r2SCAN with HSE06 band edges gives interstitial O in K2NiF4-type strontium orthostannate (space group I4/mmm) a (1+/0) defect level above the top of the valence band of 0.88 eV, a (1+/0) defect level below the bottom of the conduction band of 3.63 eV, a (0/2-) defect level above the top of the valence band of 2.53 eV and a (0/2-) defect level below the bottom of the conduction band of 1.98 eV.
a search for surface states (r2SCAN+rVV10) gives Ag<sub>2</sub>BeSe<sub>4</sub>Si (space group I-4) (remark: a learned potential puts a cut that couldn't be used 0.16 J/m² lower) a computed energy by which filled surface states extend into the bandgap of 0.00 eV and a computed extent of unoccupied surface states into the band gap of 0.00 eV.
r2SCAN predicts that InNScZr<sub>2</sub> (space group P4/mmm) has a number of 3d electrons per scandium atom in filled states of 1.8, an occupied Sc 3d band center relative to the Fermi level of -2.33 eV, a number of 4d electrons per zirconium atom in filled states of 2.9, an occupied Zr 4d band center relative to the Fermi level of -2.43 eV, a number of 5s electrons per indium atom in filled states of 1.1 and an occupied In 5s band center relative to the Fermi level of -6.72 eV.
r2SCAN gives Hf6MnGa2 (space group P-62m) an elastic shear modulus of 58.2 GPa, a modulus of elasticity of 148 GPa, a Poisson's ratio σ of 0.28, a calculated density of 12 g/cm^3, a bulk modulus of 110 GPa and a universal anisotropy of 1.1.